First-principles data

an optimally tuned hybrid with spin-orbit coupling predicts that Rb2WNF5 in I4mm, tetragonal has a calculated band gap E_g of 6.98 eV.